Calculated properties

NaTl$_3$Fe$_2$Cl$_8$ (C2) | r²SCAN+U+rVV10 | E_above_hull: 66 meV/atom | volumetric mass density: 4.42 g/cc | formation energy with SOC: -1.236 eV/atom
SrGaAs (Pnma) | r²SCAN+rVV10 | formation energy per atom: -0.96 eV/atom
YIrGe (P-62m) | r2SCAN | small-sphere absorption in water over the 400–700 nm range: 16 μm²/μm³ | small-sphere absorption in water over the 700–1350 nm range: 4.5 μm²/μm³
tetragonal NaNbO3 (P4/mbm) | r2SCAN | computed bandgap energy: 2.11 eV [experiment: NaNbO3 (Pbcm): band gap 3.4 eV (approximate typical value)]
Ti$_6$IrS$_2$ (P$\bar{6}$2m) | r2SCAN | mean atomic volume: 15.2 Å^3/atom
SrIr$_2$Ga$_5$ (Immm) | r2SCAN | product of resistivity and electron mean free path along the least favourable axis: 16.7 ×10⁻¹⁶ Ω m²
I4/m Ta$_4$N$_5$(001) on I4$_1$md NbAs(001) | r²SCAN+rVV10 | closest atomic contact across the interface: 2.30 angstrom
CaCu$_3$Zn$_3$N (I4/mmm) | r2SCAN | mean atomic volume: 13.9 Å^3/atom
Cmcm Hf$_3$AlN(010) on F$\bar{4}$3m CdTe(110) | r²SCAN+rVV10 (remark: this method failed a lab check: work of separation) | work of interfacial separation: 2.11 J/m2
Ba4Sb2O (I4mm) | r²SCAN and r²SCAN+rVV10 (remark: signs depend on the cell's orientation) | r33 (electronic contribution): -2.72 pm/V | r51 (electronic contribution): 1.07 pm/V | r13 (electronic contribution): 1.01 pm/V
TaNb$_2$Ru$_5$ (Pbam) | r2SCAN | interband imaginary permittivity ε″ at 3 eV: 34 | interband imaginary permittivity ε″ at 5 eV: 16
LuHf$_2$N$_2$ (R$\bar{3}$m) | r2SCAN | modulus of rigidity (G): 135 GPa | modulus of elasticity: 328 GPa
Sr3GaAl3 (C2/m) | r2SCAN | unscreened free-carrier plasma energy ħω_p: 2.91 eV | minimum unscreened plasma energy over polarizations: 1.42 eV | lowest plasmon frequency: 11.12 eV | solar absorptance α$_s$ (opaque): 47 % | visible light transmittance of a 10 nm film: 29 % | bandwidth of hyperbolic dispersion: 0.00 eV
TlYCl$_4$ (C2/c) | r²SCAN+rVV10 shifted to the HSE06 gap | refractive index along the b axis at 589 nm: 1.87 | index of refraction at 589 nm for light polarized perpendicular to the ab-plane: 1.87 | index of refraction along a at a wavelength of 589 nm: 1.90
ZnFe$_2$V$_3$O$_{11}$ (P$\bar{1}$) | r²SCAN+U | n(O 2p) per atom summed over filled states: 4.9 | occupied O 2p band center relative to the valence band maximum: -4.17 eV
Mg5NiAg (P4/mmm) | r2SCAN | small-sphere absorption in water over the 400–700 nm range: 13 μm²/μm³ | small-sphere absorption in water over the 700–1350 nm range: 3.8 μm²/μm³
a-HfO (atomic ratio Hf:O = 33.3:66.7), Ti replacing Hf, site average | HSE06 (remark: this method missed its lab check; a learned potential made the glass) | unrelaxed charge transition level from E$_{VBM}$, +1 → 0 in the +1 geometry: 2.53 eV | vertical charge transition level below the CBM, charge +1 to 0: 3.12 eV | unrelaxed charge transition level from E$_{VBM}$, 0 → -1 in the 0 geometry: 4.95 eV | vertical charge transition level below the CBM, charge 0 to -1: 0.66 eV | unrelaxed charge transition level from E$_{VBM}$, -1 → 0 in the -1 geometry: 2.72 eV | vertical charge transition level below the CBM, charge -1 to 0: 2.89 eV
BaMg5Cu2 (Immm) | r2SCAN | n(Ba 5p) per atom summed over filled states: 6.0 | centroid of the occupied Ba 5p PDOS (E$_F$ = 0): -13.75 eV | n(Cu 3d) per atom summed over filled states: 9.9 | centroid of the occupied Cu 3d PDOS (E$_F$ = 0): -3.05 eV
SmZn$_5$ (P6/mmm) | r2SCAN | interband imaginary permittivity ε″ at 3 eV: 22 | interband imaginary permittivity ε″ at 5 eV: 8.0
AgSi23O48 (P1) | HSE06 | computed bandgap energy: 2.11 eV
Si$_2$S$_3$O (C2) | PET-OMAD-S (machine-learned potential) | energy relative to the composition-weighted average of SiS$_2$ and SiO$_2$ in their I$\bar{4}$2d forms: 60.18 meV/atom
Hf$_2$Pt$_3$Zn (P4mm) | r2SCAN | formation energy per atom: -1.05 eV/atom
FeNi$_3$ (Pmmn) | r2SCAN (remark: metallic, and in good metals electrons carry most of the heat) | Wiedemann–Franz estimate of the electron thermal conductivity in PBEsol at 300 K: 270 W m⁻¹ K⁻¹ | B/G: 2.16 | P-wave velocity V$_P$: 6.17 km/s | S-wave velocity V$_S$: 3.30 km/s | Debye-averaged speed of sound: 3.69 km/s | Debye temp.: 496 K | minimum lattice thermal conductivity κ$_{min}$: 1.5 W m⁻¹ K⁻¹ [experiment: FeNi3 (phase not stated): Debye temperature 400 K (calorimetric, approximate value, specific heat)]
NaAuNpTe$_3$ (Cmcm) | r²SCAN+rVV10 | magnetic moment: 0.00 Bohr magnetons per atom
CuAsS$_2$ (R$\bar{3}$) | r2SCAN | modulus of the arsenic nuclear quadrupole coupling e²Qq/h: 144 MHz | highest pure quadrupole resonance frequency of arsenic: 73.4 MHz
Mn3Ta2Se8 (Pbam) | r2SCAN | average atomic basin volume of manganese from Bader analysis: 12.3 Å³ | average atomic basin volume of tantalum from Bader analysis: 13.9 Å³ | average atomic basin volume of selenium from Bader analysis: 29.5 Å³
AgAuSn (F$\bar{4}$3m) | vdW-DF-C09 | D(E) averaged from about 0.2 eV below to about 0.2 eV above E$_F$: 0.371 states/eV per atom | ⟨v$_F$⟩: 11.01 10⁵ m/s
Cu3OsCl8 (C222) | HSE06 | computed minimum direct band gap: 0.40 eV
amorphous tin zinc hafnium gallium oxide (Zn/(Sn+Zn+Hf+Ga) = 0.29, Hf/(Sn+Zn+Hf+Ga) = 0.23, Ga/(Sn+Zn+Hf+Ga) = 0.14) | r²SCAN+rVV10 (remark: a learned potential made the glass) | gravimetric density: 6.865 g/cc | modulus of elasticity: 111.568 GPa | average cation coordination number: 5.346 | mean nearest-neighbour bond distance: 2.038 angstrom | formation energy: -2.239 eV/atom
Ag$_2$CdSnTe$_2$Se$_2$ (Fmm2), holes | HSE06 with spin–orbit coupling | peak relaxation-time-normalized power factor at 300 K: 11 ×10¹⁰ W/(m K² s) | peak relaxation-time-normalized power factor at 600 K: 29 ×10¹⁰ W/(m K² s) | peak relaxation-time-normalized power factor at 900 K: 47 ×10¹⁰ W/(m K² s)
Immm RbO(011) deposited on P6$_3$mc PbI$_2$(0001) [4H polytype] | r²SCAN+rVV10 with HSE06 band edges | valence-band offset (RbO minus PbI$_2$): 2.11 eV
Zr$_2$CoPt (Amm2) | r2SCAN | DOS at E$_F$: 0.68 per eV per atom